Simulation summary

compound; space group; theory; result
Ge2TeO6; P-31m; r²SCAN; "unit cell volume (9 atoms) 98.46 Å³; volume per atom 10.94 Å³"
trigonal CsLiTcBr6; P312; r2SCAN+rVV10; unit cell volume (Z = 1) 316.8 Å³
trigonal ordered Mg0.25Zn0.75O; P3m1; PET-OMat-S+D3(BJ) (machine-learned potential); unit cell volume (8 atoms) 96.61 Å³
monoclinic Nb4Mo8IrRh3; Cm; GGA-PBEsol; unit cell volume (32 atoms) 496.8 Å³
tetragonal BaCa2MgO; P4/mmm; HSE06; "unit cell volume 139.9 Å³; number of formula units Z 1"
α-ThSi2-type LaSi2; I41/amd; GGA-PBEsol; "unit cell volume 252.1 Å³; number of formula units Z 4"
CoNi2Ga3; P4/mmm; r²SCAN; "unit cell volume 70.73 Å³; number of atoms in the cell 6"
Mg2Pb; Fm-3m; GGA-PBE; "unit cell volume 331.7 Å³; number of atoms in the cell 12"